DFT results

| Formula | Space group | System | Method | Result |
|---|---|---|---|---|
| tetragonal ScPtIn2 | I4/mmm | (100) face, 11.2-Å-thick slab | DFT-HSE06 | N(E) within ~0.2 eV of EF 0.412 states/eV per atom |
| rhombohedral Ni3AuSb8 | R-3 | (0001) face, 7.3-Å-thick slab | DFT-HSE06 | N(E) within ~0.2 eV of EF 0.669 states/eV per atom |
| SnCu | P6/mmm | - | DFT-r2SCAN | N(E) within ~0.2 eV of EF 0.387 states/eV per atom; relative total energy (P63/mmc phase taken as zero) 107.7 meV/atom |
| cubic K2TaCl6 (potassium hexachlorotantalate(IV)) | Fm-3m | (110) plane strained biaxially by +1% | DFT-r2SCAN | N(E) within ~0.2 eV of EF 1.012 states/eV per atom; strain-induced change in total energy 0.404 meV/atom; mean in-plane normal stress in the tension-positive convention 0.328 GPa |